formula & space group & method & result \\
\hline
Ru3 Sc5 & P6$_{3}$/mcm & r²SCAN & unit-cell volume 301.1 Å³; number of formula units Z 2; volume per atom 18.82 Å³ \\
Cd1 Na1 Sb1 & P$\bar{4}$3m & r²SCAN & cell volume V 329.0 Å³; number of formula units Z 4 \\
Ce1 Ge2 Ti1 & I4$_{1}$/amd & r²SCAN & volume of the conventional unit cell 672.0 Å³; number of atoms in the cell 32 \\
Be2 Mg3 Se2 Te3 & Imm2 & GGA-PBEsol & unit cell volume (20 atoms) 516.9 Å³ \\
MnAl$_{2}$O$_{4}$ spinel & - & GGA-PBE & unit cell volume (56 atoms) 563.4 Å³ \\
Ga2 Ta1 & Cmcm & r²SCAN & volume of the unit cell 192.1 Å³; number of atoms in the cell 12 \\
As1 C1 Cr2 & R$\bar{3}$m & r²SCAN & cell volume V (hexagonal axes, Z = 3) 144.8 Å³ \\
W5Mo & C2/m & GGA-PBEsol & unit-cell volume (Z = 2) 187.6 Å³ \\
ZrVSbO7 & P21/c & r²SCAN+rVV10 & unit cell volume (Z = 4) 586.8 Å³ \\
La4Sc4Ge4CN & Cmmm & GGA-PBEsol & unit cell volume (Z = 2) 612.3 Å³ \\
Al1 Ir2 Mn2 & I4/mmm & r²SCAN & cell volume (Z = 2) 138.9 Å³ \\
Ag1 Cu1 La2 Sb4 & P$\bar{4}$m2 & MACE-MPA-0 (machine-learned potential) & unit-cell volume 209.6 Å³; number of atoms in the cell 8 \\
Co2 Ge1 Sc5 & I4/mcm & r²SCAN & volume of the conventional unit cell 611.5 Å³; number of formula units Z 4 \\
Cd1 Ni6 V1 & P4/mmm & r²SCAN+rVV10 & unit cell volume (Z = 1) 92.01 Å³ \\
C1 N2 Ta3 & Ama2 & PET-OMat-S (machine-learned potential) & cell volume 281.9 Å³; number of formula units Z 4 \\
Ag1 K1 O4 P1 & Pna2$_{1}$ & r²SCAN & cell volume V (28 atoms) 421.7 Å³ \\